1. STeTi in P-6m2, on the lattice of MoSTe: DFT-LDA (remark: doubtful) largest local spin magnetic moment μ_spin 0.000 μ_B